DFT results

DFT-LDA run on monoclinic ZrCl₄ (space group No. 13) finished: volume of the unit cell (Z = 2) = 248.0 Å³, volume per atom = 24.80 Å³
PET-OMAD-S (machine-learned potential) run on tetragonal VPt (space group No. 129) finished: volume of the unit cell (Z = 2) = 56.47 Å³
r²SCAN+rVV10 run on alpha-PbO2-type TiO₂ finished: volume of the unit cell = 121.8 Å³, number of formula units Z = 4
r²SCAN+rVV10 run on GaSi2Sb (space group R-3m) finished: volume of the unit cell (hexagonal axes, 24 atoms) = 575.0 Å³
r²SCAN+rVV10 run on tetragonal AgMg₂InTe₄ (space group No. 121) finished: volume of the unit cell = 534.7 Å³, number of atoms in the cell = 16, volume per atom = 33.42 Å³
r²SCANh run on monoclinic LaNbO₄ (space group No. 14) finished: volume of the unit cell = 341.3 Å³, number of formula units Z = 4
SevenNet-l3i5 (machine-learned potential) run on rhombohedral Ba₂BiTaO₆ finished: volume of the unit cell (hexagonal axes, Z = 3) = 487.2 Å³
GGA-PBEsol run on trigonal Cs₂PtC₂ (space group No. 164) finished: volume of the unit cell (5 atoms) = 141.1 Å³
BLYP run on MgIn2SnN4 (space group I-42m) finished: volume of the unit cell (16 atoms) = 257.2 Å³, volume per atom = 16.08 Å³
GGA-PBE run on tetragonal RuIr (space group No. 123) finished: volume of the unit cell = 28.22 Å³, number of formula units Z = 1, volume per atom = 14.11 Å³
PET-OMat-S (machine-learned potential) run on tetragonal Hf₂Si₂PI (space group No. 99) finished: volume of the unit cell = 116.7 Å³, number of formula units Z = 1
r²SCAN+rVV10 run on Ba2CaCl6 (space group P-62m) finished: volume of the unit cell (Z = 1) = 235.8 Å³
r²SCAN0+SOC run on In2Al5Sb7 (space group R3m) finished: volume of the unit cell (hexagonal axes, Z = 3) = 1279 Å³
r²SCAN run on BaCu2Sn2 (space group C2/m) finished: volume of the unit cell = 244.7 Å³, number of atoms in the cell = 10
WC run on beta-Sn finished: volume of the unit cell = 110.1 Å³, number of atoms in the cell = 4
GGA-PBEsol run on tetragonal LaNiAs₂ (space group No. 129) finished: volume of the unit cell (8 atoms) = 157.8 Å³